Calculated properties

Pt2SSe2Te (#8)
functional: MS0
remark: doubtful: it includes the strain energy of another functional's geometry
heat of formation: -0.38 eV per atom

KTlO2 (#166), conduction electrons
functional: r2SCAN + spin-orbit coupling
300 K Seebeck coefficient when doped to 1e+18 carriers per cubic centimeter: -351 μV K⁻¹
300 K Seebeck coefficient when doped to 1e+19 carriers per cubic centimeter: -167 μV K⁻¹
300 K Seebeck coefficient when doped to 1e+20 carriers per cubic centimeter: -48 μV K⁻¹

HgZnTe2 (Pna21)
functional: HSE
calculated energy gap: 1.09 eV

Fm-3m RbF(100) grown on I4_1/a BaMoO4(001)
functional: r2SCAN+rVV10
ideal work of separation (W_sep): 0.519 J m-2
shortest interatomic distance across the interface: 2.63 angstrom
interfacial dipole: -1.56 eV

HgGeSe (P3m1)
functional: HSE06 + spin-orbit coupling
intrinsic Seebeck coefficient along the a axis at 300 K: -438 μV K⁻¹
intrinsic Seebeck coefficient along the a axis at 600 K: -298 μV K⁻¹
intrinsic Seebeck coefficient along the a axis at 900 K: -249 μV K⁻¹
undoped thermopower at 300 K with ∇T along c: 263 μV K⁻¹
undoped thermopower at 600 K with ∇T along c: 169 μV K⁻¹
undoped thermopower at 900 K with ∇T along c: 131 μV K⁻¹

Ti2RhPtGa2 (#187)
functional: r²SCAN
calculated energy gap: 0.00 eV

Hf3Mn2Ru (#65)
functional: r2SCAN + spin-orbit coupling
magnetic anisotropy constant K: 0.29 MJ/m³
magnetocrystalline anisotropy field μ₀H_A: 3.0 T
magnetic hardness parameter √(K/(μ₀M_s²)): 2.48
theoretical maximum energy product: 12 kJ/m³
spin-only saturation magnetization μ₀M_s: 0.24 T

Mo4Fe3 (#191)
functional: r²SCAN
interband contribution to ε2 at 3 eV: 21
interband contribution to ε2 at 5 eV: 13

monoclinic Cu2SiS3
functional: r2SCAN + spin-orbit coupling
electrical conductivity per relaxation time σ/τ of the undoped material in its most conductive direction at 900 K: 0.00065 ×10¹⁸ per Ω m s
second-largest principal value of intrinsic σ/τ at 900 K: 0.00033 ×10¹⁸ per Ω m s
relaxation-time-normalized conductivity at 900 K (undoped, third-highest principal value): 0.00024 ×10¹⁸ per Ω m s

RuCu (#99)
functional: PET-OMat-S (machine-learned potential)
remark: without LO-TO splitting
ω_max(Γ): 261 cm-1

Hf2Pt2Cu2InAl (P-4m2)
functional: r²SCAN
unscreened Drude plasma frequency ħω_p: 3.32 eV
lowest unscreened intraband plasma energy over electric-field directions: 3.13 eV
lowest plasmon energy: 14.07 eV
−ε1/ε2 at 633 nm: 0.18
absorptance averaged over the solar spectrum in the opaque limit: 49 %
luminous transmittance of a 10 nm thick film: 34 %

Y6SeS5 (C2/m)
functional: r²SCAN
heat of formation: -2.22 eV per atom

CoPt6Ge (Fmmm)
functional: r²SCAN
Co-projected spin moment magnitude from a calculation with spin-orbit coupling: 2.07 μ_B

γ-barium aluminum pentafluoride (#4), conduction electrons
functional: HSE06 + spin-orbit coupling
900 K Seebeck coefficient when doped to 1e+18 carriers per cubic centimeter: -548 μV K⁻¹
900 K Seebeck coefficient when doped to 1e+19 carriers per cubic centimeter: -351 μV K⁻¹
900 K Seebeck coefficient when doped to 1e+20 carriers per cubic centimeter: -167 μV K⁻¹

Ca3P2 (tricalcium diphosphide) (#12)
functional: HSE
calculated energy gap: 2.42 eV

C2H5NaO6P2Zn (P21/c), S on O's site, site 4e at 0.43 0.08 0.14
functional: r2SCAN+rVV10 with HSE06 band edges
emission FWHM at 300 K for electron capture in charge state +1: 0.72 eV

CaMn4O8 (#12)
functional: r2SCAN+U
Mn 3d electron count per atom (filled states): 4.8
centroid of the occupied Mn 3d PDOS (E_VBM = 0): -4.39 eV
O 2p electron count per atom (filled states): 5.0
centroid of the occupied O 2p PDOS (E_VBM = 0): -3.73 eV

Zr3Ni2AlN (Fd-3m), (211) surface, no spin
functional: r²SCAN
surface energy: 2.14 J m-2

Co8Ge3As5 (#6), (011) facet, slab: large
functional: r²SCAN
Ead of H using r²SCAN: -0.45 eV
Ead of S using r²SCAN: -1.26 eV
difference in adsorption energies (H minus S) at the r²SCAN level: 0.80 eV

ZnBeSe2 (#8)
functional: r²SCAN
remark: signs depend on the cell's orientation
piezoelectric modulus e31: 0.05 C m⁻²
piezoelectric modulus e32: -0.02 C m⁻²
piezoelectric modulus e33: 0.01 C m⁻²
piezoelectric modulus e35: 0.01 C m⁻²

GdFeO3-type bismuth manganese trioxide
functional: r²SCAN
density: 8.73 g/cc
energy relative to the most stable decomposition products: 47 meV/atom
cohesion energy: 4.47 eV per atom
density of states at the Fermi level: 0.14 per eV per atom
measured: BiMnO3 (perovskite): density 8.43 g/cm³ (from unit-cell volume)

CeGdO2Te (I4mm)
functional: r²SCAN
calculated minimum direct band gap: 0.73 eV
calculated band gap including spin-orbit coupling: 0.65 eV

Bi6Cu3S10I (#62)
functional: MS2
calculated energy gap: 0.71 eV

amorphous Sb15Se85
functional: r2SCAN+rVV10
density: 4.580 g/cc
modulus of elasticity: 13.530 GPa
average bond length d_avg: 2.482 angstrom